First-principles data

formula, symmetry, functional, remark, result
Ta3N2, R-3c, r2SCAN, -, bulk modulus B0 316 GPa
CaCuCrS3, P21/m, r²SCAN + spin-orbit coupling, -, orbital moment μL of Cr for b-axis magnetisation -0.022 Bohr magnetons
BaHo2PdO5, P4/mbm, HSE06, 4f levels left out, calculated minimum direct band gap 4.00 eV
CaGeSe2, P4/mmm, r²SCAN shifted to the HSE06 gap, -, calculated E_onset − Eg 0.16 eV; direct absorption edge (α = 10 μm⁻¹) 1.47 eV; α_direct at λ = 589 nm 52 per μm; ideal solar conversion efficiency of a 0.5 micron thick PV cell without phonon-assisted absorption 23.4 %